TaCu$_2$Co$_3$Al$_3$ [Amm2] was studied in DFT-PBEsol (remark: doubtful: the cell and its end members may not have kept one structure), where its mixing enthalpy with respect to P$\bar{6}$2m CuCoAl and P$\bar{6}$2m TaCoAl equals 13.10 meV atom⁻¹.